{"formula": "Y3In3HfSe8", "sg": "R-3m", "case": "holes", "xc": "HSE06+SOC", "highest power factor normalised by the relaxation time at 300 K [×10¹⁰ W/(m K² s)]": 2.4, "highest power factor normalised by the relaxation time at 600 K [×10¹⁰ W/(m K² s)]": 6.6, "highest power factor normalised by the relaxation time at 900 K [×10¹⁰ W/(m K² s)]": 12}
{"formula": "cubic tribarium tungstate", "sg": "Fm-3m", "case": "holes", "xc": "r²SCAN+SOC", "highest power factor normalised by the relaxation time at 300 K [×10¹⁰ W/(m K² s)]": 53, "highest power factor normalised by the relaxation time at 600 K [×10¹⁰ W/(m K² s)]": 68, "highest power factor normalised by the relaxation time at 900 K [×10¹⁰ W/(m K² s)]": 72}
{"formula": "Ag2GeF6", "sg": "P21/c", "case": "electrons", "xc": "r²SCAN+SOC", "highest power factor normalised by the relaxation time at 300 K [×10¹⁰ W/(m K² s)]": 3.0, "highest power factor normalised by the relaxation time at 600 K [×10¹⁰ W/(m K² s)]": 8.5, "highest power factor normalised by the relaxation time at 900 K [×10¹⁰ W/(m K² s)]": 15}
{"formula": "PbSb2Te4", "sg": "R-3m", "case": "electrons", "xc": "HSE06+SOC", "highest power factor normalised by the relaxation time at 300 K [×10¹⁰ W/(m K² s)]": 13, "highest power factor normalised by the relaxation time at 600 K [×10¹⁰ W/(m K² s)]": 46, "highest power factor normalised by the relaxation time at 900 K [×10¹⁰ W/(m K² s)]": 80}